Ca2TiMn2O8 (calcium titanium manganese oxide) (space group C2/m, No. 12) was studied in GGA-PBEsol, where its cell volume V equals 301.6 Å³ and its number of formula units Z equals 2. ZnInGaSnO6 (space group R3, No. 146) was studied in HSE, where its unit cell volume (hexagonal axes, 30 atoms) equals 333.3 Å³ and its volume per atom equals 11.11 Å³. intermetallic Sc2RhPt (space group P4/mmm, No. 123) was studied in MACE-MPA-0 (machine-learned potential), where its unit-cell volume (Z = 1) equals 69.29 Å³. TaPt2Te6 (tantalum platinum telluride) (space group C2/m, No. 12) was studied in LDA, where its cell volume equals 458.2 Å³ and its number of formula units Z equals 2. Within r²SCAN, B2 ruthenium aluminide (space group Pm-3m, No. 221) is found to have a unit cell volume of 26.52 Å³ and a number of formula units Z of 1. In2GaN3 (space group P3m1) was studied in r²SCAN, where its unit cell volume (Z = 1) equals 85.08 Å³. Within r²SCAN, intermetallic Zr2TaNb2Fe (space group C2/m, No. 12) is found to have a unit cell volume (12 atoms) of 222.9 Å³ and a volume per atom of 18.57 Å³. Within PET-OMAD-S (machine-learned potential), CdPb2SeTe2 (space group I-4m2, No. 119) is found to have a volume of the conventional unit cell (Z = 2) of 474.1 Å³. Within revPBE+D3, intermetallic Re2Al (space group I4/mmm, No. 139) is found to have a volume of the unit cell (6 atoms) of 83.64 Å³ and a volume per atom of 13.94 Å³. Ca2CuO2F2 (space group I4/mmm) was studied in r²SCAN+U, where its volume of the conventional unit cell equals 174.0 Å³ and its number of formula units Z equals 2. Within MACE-MPA-0 (machine-learned potential), rutile niobium dioxide (space group P42/mnm, No. 136) is found to have a unit cell volume of 73.36 Å³ and a number of formula units Z of 2. Within PET-OMat-S (machine-learned potential), RuNiSi2 (space group P4/mmm) is found to have a volume of the unit cell of 48.05 Å³ and a number of formula units Z of 1.